Q: What does r²SCAN give for ZnNi2O3(O2) in C2/m?
A: The energy above hull is 140 meV/atom, the cohesive energy is 4.10 eV/atom, the states at Fermi level is 0.12 per eV per atom, the unenhanced Sommerfeld coefficient is 2.24 mJ/(mol K²) and the density is 5.14 g/cm³.

Task: estimate the r²SCAN result for Cr3Se2S2 in C2/m.
Answer: energy above hull 0.0 meV/atom, cohesive energy 3.98 eV/atom, states at Fermi level 0.28 per eV per atom, unenhanced Sommerfeld coefficient 4.55 mJ/(mol K²) and density 4.75 g/cm³

Q: What does r²SCAN give for ScPtZn2 in Fm-3m?
A: The energy above hull is 53 meV/atom, the cohesive energy is 3.89 eV/atom, the states at Fermi level is 0.32 per eV per atom, the unenhanced Sommerfeld coefficient is 3.04 mJ/(mol K²), the density is 10.1 g/cm³ and the formation energy with spin-orbit coupling is -0.720 eV/atom.

Q: What does r²SCAN give for cubic intermetallic TiRhGa3 in Pm-3m?
A: The energy above hull is 68 meV/atom, the cohesive energy is 4.27 eV/atom, the states at Fermi level is 0.56 per eV per atom, the unenhanced Sommerfeld coefficient is 6.60 mJ/(mol K²) and the density is 7.88 g/cm³.

Task: estimate the r²SCAN result for orthorhombic intermetallic Ca2Zn2Sn in Immm.
Answer: energy above hull 90 meV/atom, cohesive energy 2.51 eV/atom, states at Fermi level 0.36 per eV per atom, unenhanced Sommerfeld coefficient 4.30 mJ/(mol K²), density 4.55 g/cm³ and formation energy with spin-orbit coupling -0.440 eV/atom

Task: estimate the r²SCAN result for rhombohedral intermetallic CaMgZn17 in R3m.
Answer: energy above hull 57 meV/atom, cohesive energy 1.63 eV/atom, states at Fermi level 0.27 per eV per atom, unenhanced Sommerfeld coefficient 12.3 mJ/(mol K²) and density 6.63 g/cm³

Q: What does r2SCAN+rVV10 give for monoclinic PSY4 in C2/m?
A: The energy above hull is 67 meV/atom, the cohesive energy is 5.38 eV/atom, the states at Fermi level is 0.58 per eV per atom, the unenhanced Sommerfeld coefficient is 8.22 mJ/(mol K²) and the density is 4.34 g/cm³.

Task: estimate the r²SCAN result for Sc3Ni2Zn3 in P-62m.
Answer: energy above hull 45 meV/atom, cohesive energy 3.64 eV/atom, states at Fermi level 0.64 per eV per atom, unenhanced Sommerfeld coefficient 12.16 mJ/(mol K²) and density 5.65 g/cm³

Q: What does r²SCAN give for tetragonal intermetallic Mn2Rh9Zn in P4/mmm?
A: The energy above hull is 48 meV/atom, the cohesive energy is 4.93 eV/atom, the states at Fermi level is 1.04 per eV per atom, the unenhanced Sommerfeld coefficient is 29.3 mJ/(mol K²) and the density is 11.14 g/cm³.

Q: What does r²SCAN give for cubic intermetallic TaTcIrAl in F-43m?
A: The energy above hull is 0.0 meV/atom, the cohesive energy is 7.06 eV/atom, the states at Fermi level is 0.02 per eV per atom, the unenhanced Sommerfeld coefficient is 0.24 mJ/(mol K²), the density is 13.9 g/cm³ and the formation energy with spin-orbit coupling is -0.828 eV/atom.

Q: What does r²SCAN give for ZrRh6Ge4 in P-6m2?
A: The energy above hull is 11 meV/atom, the cohesive energy is 5.57 eV/atom, the states at Fermi level is 0.37 per eV per atom, the unenhanced Sommerfeld coefficient is 9.7 mJ/(mol K²) and the density is 10.02 g/cm³.

Task: estimate the r²SCAN result for tetragonal intermetallic MgZr2Ni in P4mm.
Answer: energy above hull 100 meV/atom, cohesive energy 4.58 eV/atom, states at Fermi level 0.68 per eV per atom, unenhanced Sommerfeld coefficient 6.40 mJ/(mol K²) and density 5.73 g/cm³